{"compound": "LiInS2", "space_group": "Pna21", "method": "AMSET (on r2SCAN's bands)", "mobility of electrons in the cell [cm²/(V s)]": 86.1, "mobility of holes in the cell [cm²/(V s)]": 7.9}